Compound & Symmetry & System & Functional & Remark & Cleavage energy [J m-2] \\
\hline
O3-NiO$_2$ & - & 2D sheet, 4L & DFT-LDA & - & 0.29 \\
rhombohedral Bi$_2$Te$_3$ & - & 2D sheet, 2L & SevenNet-0+D3(BJ) (machine-learned potential) & - & 0.42 \\
Ga$_2$SeS & Pmn2$_1$ & 2D sheet, 2L & r2SCAN+D3(BJ) & - & 0.27 \\
Nb$_2$Mo$_3$S$_7$Se$_3$ & Cm & 2D sheet, 1 monolayer & rVV10 & - & 0.48 \\
Au$_2$SbF$_8$ & C2/m & 2D sheet, 2L & rev-vdW-DF2 & doubtful & 0.24 \\
Zr2TiTe6 & C2/m & sheet, 1 layer & rVV10 & - & 0.45 \\
Mo2STe3 & Pmn21 & sheet, 2 layers & r2SCAN+rVV10 & - & 0.38 \\
Sn$_2$PtS$_6$ & C2/m & 2D sheet, 2L & r2SCAN+D3(BJ)+SOC & - & 0.33 \\
Mo$_2$S$_3$Se & Pmc2$_1$ & 2D sheet, 1 monolayer & r2SCAN+D3(BJ) & - & 0.45 \\
SbP & P$\bar{1}$ & 2D sheet, 2L & rVV10 & - & 0.48 \\
HfZrS$_2$Se$_2$ & C2/m & 2D sheet, 5L & r2SCAN+rVV10 & - & 0.31 \\
ScClI$_2$ & C2/m & 2D sheet, 1 monolayer & HSE06+D3 & - & 0.11 \\
HgTeCl & P-1 & sheet, 2 layers & r2SCAN+D3(BJ) & - & 0.40 \\
In$_5$GaSe$_3$S$_3$ & Cm & 2D sheet, 1 monolayer & MACE-MPA-0+D3(BJ) (machine-learned potential) & - & 0.29 \\
ZrSnS4 & P21/m & sheet, 2 layers & DFT-LDA & - & 0.26 \\
MnPt3O8 & R-3m & sheet, 1 layer & rVV10 & not the ground state & 0.45 \\
LuInI$_6$ & C2 & 2D sheet, 1 monolayer & PBEsol+D3 & - & 0.25 \\
SnAs & R3m & sheet, 3 layers & r2SCAN+D3(BJ) & - & 0.34 \\